Calculated properties

Task: estimate the DFT (r2SCAN) result for Mg2Zn5S7 [R3m].
Answer: V/N 20.4 Å³/atom

Q: What does DFT (r2SCAN) give for Ti2Bi [I4/mmm] (at 8 GPa)?
A: The V/N is 18.9 Å³/atom.